Simulation summary

triclinic O48 Re1 Ru11 in P1
functional: r²SCAN+rVV10
remark: the magnetic order is undecided
maximum atomic magnetic moment μ_max: 0.63 μ_B
magnetization: 0.01 T
energetic preference for ferromagnetism over the lowest-lying alternative ordering: 0.0 meV per magnetic atom

cubic Cr4 Mg1 S8 in F-43m
functional: r²SCAN
maximum atomic magnetic moment μ_max: 2.61 μ_B
magnetization: 0.48 T
Fermi-level spin polarization magnitude: 100 %
energetic preference for ferromagnetism over the lowest-lying alternative ordering: 32 meV per magnetic atom

BaPbLa2Ni2Ru2O12 in R3
functional: r²SCAN
maximum atomic magnetic moment μ_max: 1.61 μ_B
magnetization: 0.00 T
energetic preference for ferromagnetism over the lowest-lying alternative ordering: -26.7 meV per magnetic atom

orthorhombic Ir1 Mo1 O5 in Cmc2_1
functional: r²SCAN+rVV10
remark: the magnetic order is undecided
maximum atomic magnetic moment μ_max: 0.22 μ_B
magnetization: 0.10 T
Fermi-level spin polarization magnitude: 36 %
energetic preference for ferromagnetism over the lowest-lying alternative ordering: 0.0 meV per magnetic atom